Calculated properties

With PBEsol, we obtain for Cu2TeSe6 [P-31m] a second-order elastic constant C44 of 28.54 GPa, a VRH Poisson's ratio of 0.351, a speed of sound (longitudinal, polycrystalline) of 4.135 km s⁻¹, a transverse acoustic velocity vT in polycrystalline form of 1.980 km s⁻¹ and a Debye temperature derived from elastic moduli of 243.9 K.
Calculations on orthorhombic Ba4Mn3O10 [Cmce] with r²SCAN+U yield a shear modulus of 56.6 GPa, a Young's modulus E of 145 GPa, a transverse contraction ratio of 0.28, a calculated density of 6.08 g/cm³, a hydrostatic bulk modulus of 110 GPa and a universal elastic anisotropy index of 0.08.
With r²SCAN+U, we obtain for rhombohedral RbRa2Ni2F9 [R3m] a constant-volume specific heat (Cv, 298 K) of 0.380 J g⁻¹ K⁻¹.
Calculations on CoV5(PO4)6 [P1] with HSE06 yield a calculated energy gap of 0.7 eV.
Calculations on triclinic C14H11N3O2S [P-1] with r²SCAN+rVV10 yield a calculated minimum direct band gap of 2.01 eV.
Calculations on tetragonal SrMg2RuGa [P4/mmm] with r2SCAN yield an average partial charge on strontium by Bader partitioning of 1.34 e, an average partial charge on magnesium by Bader partitioning of 1.23 e, an average partial charge on ruthenium by Bader partitioning of -3.41 e and an average partial charge on gallium by Bader partitioning of -0.39 e.
Calculations on cubic WFe4Rh [F-43m] with r2SCAN yield a volume-normalised absorption cross-section of a small spherical particle in water over 400–700 nm of 10 μm²/μm³ and a volume-normalised absorption cross-section of a small spherical particle in water over 700–1350 nm of 3.4 μm²/μm³.
Calculations on MnCu3 [Pm-3m] with r2SCAN yield an αV/3 at 100 K of 10.7 ppm/K, an αV/3 at 200 K of 14.8 ppm/K, an αV/3 at room temperature of 15.8 ppm/K, an αV/3 at 400 K of 16.2 ppm/K, an αV/3 at 500 K of 16.4 ppm/K and an αV/3 at 700 K of 16.5 ppm/K.
With r2SCAN, we obtain for orthorhombic LaPd2Zn10 [Fmmm] a g(EF) of 0.46 per eV per atom.
Calculations on an Y substitutional on Ba (YBa) in monoclinic Ba2LaTaO6 [P21/c] with r²SCAN with HSE06 band edges (remark: further charges may be stable) yield an unpaired-electron count n_unp at a net charge of +1 of 0.00 and an unpaired-electron count n_unp at a net charge of 0 of 1.
Calculations on Ir5Pt [P4/mmm] with MACE-MPA-0 (machine-learned potential) yield a lowest zone-centre optic mode frequency (negative when imaginary) of 71.67 cm-1.
Calculations on orthorhombic K2NiVSe4 [Fddd] with r²SCAN+rVV10 yield an electron effective mass along the a axis of 3.6 m0 and a b-axis electron effective mass of 14 m0.